When Nb5IrRh4 (P4/mmm, tetragonal) is calculated with r²SCAN, the unit cell volume (10 atoms) is 156.7 Å³.
We ran optPBE-vdW on BaRhWO6 (P312) and found that its unit-cell volume (Z = 1) is 139.6 Å³.
We ran r²SCAN+U on Ni2V4O9 (Cc) and found that its unit-cell volume (Z = 4) is 592.2 Å³.
When Hf2V2C3N (Pmmm, orthorhombic) is calculated with BEEF-vdW, the conventional cell volume is 87.35 Å³ and the number of formula units Z is 1.
We ran BEEF-vdW on PdSnS (Pca2_1, orthorhombic) and found that its unit cell volume is 247.2 Å³ and its number of formula units Z is 4.
We ran rVV10 on TiSnTaS6 (R3, rhombohedral) and found that its conventional cell volume (hexagonal axes) is 593.1 Å³, its number of formula units Z is 3 and its volume per atom is 21.97 Å³.
We ran rigid-ion Morse (force field) on ordered Sn0.5Si0.5O2 (Cc, monoclinic) (remark: doubtful: it relaxed to a cell whose proportions differ from the given one's by over 8%) and found that its unit cell volume is 395.4 Å³ and its number of atoms in the cell is 24.
We ran PBEsol on NbAg4 (C2/m, monoclinic) and found that its unit cell volume is 167.4 Å³ and its number of formula units Z is 2.
When CuGaSTe (I2_12_12_1, orthorhombic) is calculated with PBE, the unit-cell volume is 376.0 Å³ and the number of atoms in the cell is 16.
We ran r²SCAN on Ca4HfAs4 (C2/c, monoclinic) and found that its unit cell volume (72 atoms) is 1716 Å³.
We ran rigid-ion Morse (force field) on ordered Mg0.25Zn0.75O (P-43m, cubic) and found that its conventional cell volume (8 atoms) is 94.14 Å³.
We ran revTPSS on Ti2TaVSi4 (Pmmm, orthorhombic) and found that its cell volume (8 atoms) is 112.9 Å³.
We ran r²SCAN+SOC on LaRu2SiAs (I4mm, tetragonal) and found that its conventional cell volume is 182.0 Å³ and its number of formula units Z is 2.
When Ga7P2N4Sb (R3m, rhombohedral) is calculated with MACE-MPA-0 (machine-learned potential), the unit cell volume (hexagonal axes, Z = 3) is 699.6 Å³.
When LaAlSe2 (Pmn2_1, orthorhombic) is calculated with TM, the cell volume V (8 atoms) is 189.1 Å³.
When Sr6NiPt (P312, trigonal) is calculated with SevenNet-l3i5 (machine-learned potential), the cell volume is 344.5 Å³, the number of atoms in the cell is 8 and the volume per atom is 43.06 Å³.
We ran OFR2 on Y2AuO2 (I4/mmm, tetragonal) and found that its unit-cell volume (Z = 2) is 173.5 Å³.
When Tb2Te3 (terbium(III) telluride) (Fddd, orthorhombic) is calculated with r²SCAN+rVV10, the unit-cell volume (80 atoms) is 2778 Å³.
When MgZrIrIn (F-43m) is calculated with r²SCAN, the unit cell volume is 287.2 Å³ and the number of formula units Z is 4.
We ran HSE06 on Ag4SeS (P2_1/m, monoclinic) and found that its unit cell volume is 281.5 Å³ and its number of formula units Z is 2.
We ran r²SCAN on La2Fe5Si4 (Fmmm, orthorhombic) and found that its unit-cell volume is 735.7 Å³ and its number of formula units Z is 4.
When orthorhombic perovskite HoGaO3 is calculated with r²SCAN, the cell volume V (Z = 4) is 216.8 Å³.
We ran HSEsol on K40Cu7AsO16Se8 (Imm2, orthorhombic) and found that its unit-cell volume is 3813 Å³ and its number of formula units Z is 2.
When HfPd2Cu (P4/mmm, tetragonal) is calculated with mBEEF, the volume of the conventional unit cell (Z = 1) is 60.21 Å³ and the volume per atom is 15.05 Å³.